Computed values

In16O17 (Cm, No. 8), temperature: 900, bands: hse06, carriers: electrons, doping: 19 / r2SCAN's bands fitted to HSE06's (with spin-orbit coupling) / Eg of the adopted band structure in HSE06 with spin-orbit interaction 1.85 eV
HfZrSe3Te (P3m1) / rev-vdW-DF2 / lowest q = 0 optical phonon frequency ν_opt (minus sign if imaginary) 27.98 cm⁻¹
Rb3FeCl5 (I422, No. 97) / r2SCAN+U+rVV10 / calculated density 3.05 g cm⁻³ / energy relative to competing phases 15 meV/atom
CsNaPbS2 (C2/m, No. 12) / r2SCAN+rVV10 / calculated SOC-corrected minimum direct gap 2.00 eV
BiNbO4 (Cmc2_1, No. 36), uniaxially strained by -1% along [100] / HSE06 hybrid DFT / longest Bi–neighbour distance in the first coordination sphere 2.781 Å / average strain perpendicular to the loading direction 0.495 %
MgAl2O4 spinel (Fd-3m), N on O's site, in the growth that favours it most / r2SCAN with HSE06 band edges / energy of defect formation with the Fermi level at the gap centre 2.24 eV
ZrNbO4 (C2/m) / r2SCAN meta-GGA / energy above the convex hull 110 meV/atom / atomization energy per atom 7.07 eV/atom / calculated density 4.90 g cm⁻³
Sc3Cu4Ga2 (C2/m, No. 12) / r2SCAN meta-GGA / C11 170 GPa / C12 76.4 GPa / C13 66.2 GPa / C22 203 GPa / C23 74.2 GPa / C33 153 GPa
CdO (Fm-3m, No. 225) / HSE06 hybrid DFT / valence-band Nv*K* at the HSE06 level 14.9 / hole mass mh along the lowest-mass direction with the HSE06 hybrid functional 0.88 m_e / largest eigenvalue of the HSE06 hole effective mass tensor 0.88 m_e / smallest HSE06-calculated vertical energy distance from the hole band to the next band near the VB edge 0.02 eV / assured hole Fermi surface complexity factor (HSE06) 12.3 / assured hole density-of-states effective mass (HSE06) 4.64 m_e
Sr12Zn6In (Im-3, No. 204) / r2SCAN meta-GGA / volume per atom 37 A^3/atom
SrAg5 (F-43m, No. 216) / r2SCAN meta-GGA / lowest q = 0 optical phonon frequency ν_opt (minus sign if imaginary) 48.69 cm⁻¹
Ba2HgSb2 (Cmc2_1, No. 36), neutral Sb vacancy (VSb) (6-fold site), 30 atoms/cell / r2SCAN meta-GGA / greatest distance moved by any host atom 0.543 Å